{"formula": "HfTiCSe", "sg": "P6₃mc, hexagonal", "xc": "DFT (r2SCAN)", "L*": 69, "a* (CIELAB colour)": 5, "CIELAB b* (+ yellow, − blue)": 9, "CIELAB chroma C*": 10}
{"formula": "Y₃Zn₈", "sg": "Immm, orthorhombic", "xc": "DFT (r2SCAN)", "L*": 77, "a* (CIELAB colour)": 8, "CIELAB b* (+ yellow, − blue)": 17, "CIELAB chroma C*": 18}
{"formula": "PdPt₂Ga₂", "sg": "C2/m, monoclinic", "xc": "DFT (r2SCAN)", "L*": 80, "a* (CIELAB colour)": 2, "CIELAB b* (+ yellow, − blue)": 5, "CIELAB chroma C*": 5}
{"formula": "Pt7AuBi2Sb2", "sg": "I4/mmm", "xc": "DFT (r2SCAN)", "L*": 84, "a* (CIELAB colour)": 2, "CIELAB b* (+ yellow, − blue)": 7, "CIELAB chroma C*": 7}
{"formula": "CaZr₄Se₈", "sg": "R3̄m, rhombohedral", "xc": "r2SCAN+rVV10", "L*": 67, "a* (CIELAB colour)": -11, "CIELAB b* (+ yellow, − blue)": 14, "CIELAB chroma C*": 18}
{"formula": "ordered Ba₀.₇₅Sr₀.₂₅Au", "sg": "Im3̄m, cubic", "xc": "DFT (r2SCAN)", "L*": 70, "a* (CIELAB colour)": -5, "CIELAB b* (+ yellow, − blue)": 27, "CIELAB chroma C*": 28}
{"formula": "Co₂TiIn", "sg": "P4/mmm, tetragonal", "xc": "DFT (r2SCAN)", "L*": 77, "a* (CIELAB colour)": 5, "CIELAB b* (+ yellow, − blue)": -1, "CIELAB chroma C*": 5}
{"formula": "VRh₂Pt", "sg": "P4/mmm, tetragonal", "xc": "DFT (r2SCAN)", "L*": 87, "a* (CIELAB colour)": -1, "CIELAB b* (+ yellow, − blue)": 0.00, "CIELAB chroma C*": 1}
{"formula": "cubic perovskite CsYbF₃", "sg": "Pm3̄m, cubic", "xc": "DFT (r2SCAN)", "L*": 38, "a* (CIELAB colour)": -8, "CIELAB b* (+ yellow, − blue)": 13, "CIELAB chroma C*": 15}
{"formula": "CaRh₆Sn₃Si", "sg": "P6̄m2, hexagonal", "xc": "DFT (r2SCAN)", "L*": 77, "a* (CIELAB colour)": 1, "CIELAB b* (+ yellow, − blue)": 2, "CIELAB chroma C*": 2}
{"formula": "Ba₂Zn₃Si", "sg": "Fmmm, orthorhombic", "xc": "DFT (r2SCAN)", "L*": 75, "a* (CIELAB colour)": 3, "CIELAB b* (+ yellow, − blue)": 14, "CIELAB chroma C*": 14}
{"formula": "YScAl₂", "sg": "P4/mmm, tetragonal", "xc": "DFT (r2SCAN)", "L*": 82, "a* (CIELAB colour)": 0.00, "CIELAB b* (+ yellow, − blue)": 4, "CIELAB chroma C*": 4}